DFT results

- NiCu7 [Fm-3m]: r2SCAN meta-GGA elastic modulus c11 213 GPa, elastic modulus c12 151 GPa, elastic modulus c44 100 GPa
- zincblende CoO [F-43m, #216]: r²SCAN+U bulk modulus B 144 GPa; vs experiment: CoO (rock salt, Fm-3m): bulk modulus = 183.9 GPa (single crystal, 303 K, adiabatic, Hill average, ultrasonic pulse)
- B2CaCu3 [P6/mmm, #191]: SevenNet-l3i5 (machine-learned potential) Hill shear modulus 57.81 GPa, Hill Young's modulus EH 154.9 GPa, elastic tensor component C11 222.0 GPa, elastic tensor component C12 97.74 GPa, elastic tensor component C13 143.4 GPa, elastic tensor component C33 258.0 GPa
- Pb5Zr4TiO15 [Cm]: r2SCAN meta-GGA static dielectric constant κ 48.6; vs experiment: Pb(Zr0.8Ti0.2)O3 (alloy): static permittivity = 98 (single-layer film, approximate)
- amorphous La66Al21Ti13 oxide: r2SCAN meta-GGA (remark: a learned potential made the glass) static dielectric constant ε0 22.299
- B30KSb6Sc18 [P-31m, #162]: r2SCAN meta-GGA average surface energy γ_avg of the Wulff particle 0.69 J/m2, fraction of the Wulff shape covered by the predominant {hkl} family 75 %, flatness of the Wulff construction 5.75, elongation of the equilibrium crystal habit 1, sphericity (Wulff construction) 0.58, formation energy at a particle size of 5 nm -0.695 eV atom⁻¹
- WN(10-10) deposited on InPS4(100): r²SCAN+rVV10 (remark: this method failed a lab check: work of separation) ideal work of separation (W_sep) 0.23 J/m2
- AuCuLa2Rh [P2_1/m, #11]: r2SCAN meta-GGA number of 5d electrons per lanthanum atom in filled states 2.2, band center ε_5d − EF of occupied La states -2.34 eV, number of 4f electrons per lanthanum atom in filled states 0.2, band center ε_4f − EF of occupied La states -2.07 eV, number of 4d electrons per rhodium atom in filled states 8.3, band center ε_4d − EF of occupied Rh states -2.56 eV
- LaRu2As2 [I4/mmm], (103) surface, ending in Ru over As: r2SCAN meta-GGA change in distance of the outermost Ru atoms from the slab midplane on relaxation -0.48 Å
- N4Sr3W [Pmn2_1, #31]: r2SCAN meta-GGA Kurtz–Perry effective second-harmonic generation coefficient dKP 5.99 pm/V, largest nonlinear optical coefficient d with fundamental and second harmonic polarised in the same direction 10.1 pm/V, Miller's delta 0.127 pm/V
- α-quartz O2Si [P3_221, #154], interstitial F complexed with a substitutional C impurity at the Si site (F_i–C_Si): r2SCAN meta-GGA (remark: C_Si–F_i(0) can rearrange into a lower defect; C_Si–F_i can rearrange into a lower defect) E(0/−2) - E_VBM 4.80 eV
- Ca2Se3 [P-1]: DFT-LDA bulk modulus B 50 GPa
- AlAsO6V [P4_2nm, #102]: r²SCAN+U and HSE06 ωLO,max 862 cm-1
- Fe8GaZr3 [P3m1, #156]: r2SCAN meta-GGA principal EFG component Vzz at the Ga site -0.67 ×10²¹ V/m², EFG asymmetry parameter η at the Ga site 0.00, abs(CQ) for Ga 2.75 MHz, highest NQR transition frequency for Ga 1.38 MHz
- SiU3 [I4/mcm, #140]: LDA+SOC electronic DOS in a window of about ±0.4 eV centered on the Fermi energy 2.171 states/eV per atom
- CeCs2F12Pd3 [R-3m, #166]: r²SCAN shifted to the HSE06 gap no(589 nm) 1.81, n (E ∥ c, λ = 589 nm) 1.58